First-principles data

crystal	space group	functional	DP constant for holes [eV]
tetragonal InO	I4/mmm	strained cells' levels (r²SCAN, without spin-orbit coupling)	3.3
orthorhombic O14SrTa8	Pbam	strained cells' levels (r²SCAN, without spin-orbit coupling)	1.3